First-principles data

CuMg3S5Y (No. 58) | HSEsol | net moment per formula unit: 0.00 μB
CRu4 (No. 166) | DFT (r2SCAN) | net moment per formula unit: 0.00 μB
HfTaAl6 (P4/mmm) | DFT (PBEsol) | net moment per formula unit: 0.00 μB
F4V (No. 14) | DFT (r2SCAN) | net moment per formula unit: 0.00 μB